Q: What does BEEF-vdW give for VHfS4 (space group I-4) (remark: another spin order may be lower)?
A: The total magnetic moment per formula unit is 1.00 μB.

Task: estimate the r2SCAN+rVV10 result for Ca2Bi (space group I4/mmm, no. 139).
Answer: magnetic moment 0.00 μB per formula unit

Task: estimate the GAM result for NiVO4 (space group Imma) (remark: other calculations of this phase find no net moment).
Answer: total magnetic moment 1.16 μB/formula unit

Q: What does r²SCAN give for In4C4PH12ClF12 (space group R3m)?
A: The total magnetic moment is 0.00 μB/formula unit.

Q: What does HSE06 give for FePbTeO6 (space group P312, no. 149) (remark: another spin order may be lower)?
A: The total spin moment is 2.00 μB per formula unit.

Q: What does r2SCAN+rVV10 give for TlYZrS6 (space group Pmmm, no. 47)?
A: The total magnetic moment is 0.00 μB/formula unit.

Q: What does HISS give for Co3Cu2 (space group R-3m) (remark: another spin order may be lower)?
A: The magnetic moment is 5.64 μB per formula unit.

Task: estimate the r²SCAN result for Ta6VRu5 (space group Cmmm, no. 65).
Answer: magnetic moment 0.50 μB/formula unit

Q: What does r2SCAN+U give for Ag2TiF8 (space group P1, no. 1)?
A: The net magnetic moment is 0.00 μB/formula unit.

Task: estimate the r2SCAN0 result for TiOCl (space group Pmmn, no. 59) (remark: in its own antiferromagnetic order).
Answer: total spin moment per formula unit 0.00 μB

Task: estimate the r²SCAN result for Sr3SbBr3 (space group Pmma, no. 51).
Answer: total magnetic moment per formula unit 0.00 Bohr magnetons

Task: estimate the r²SCAN result for Co2TeSe3 (space group P21, no. 4).
Answer: magnetic moment per formula unit 2.00 μB

Q: What does r2SCAN+U give for FeTi3Sb2(PO4)6 (space group R3, no. 146)?
A: The total magnetic moment is 6.00 μB/formula unit.

Task: estimate the r²SCAN result for FeAlB (space group Cmcm, no. 63).
Answer: total spin moment 1.5 μB per formula unit

Task: estimate the TASK result for KFeO3 (space group R-3, no. 148).
Answer: total magnetic moment 0.00 μB per formula unit

Task: estimate the r2SCAN+D4 result for NH4GeBr3 (space group R3m).
Answer: net magnetic moment 0.00 μB per formula unit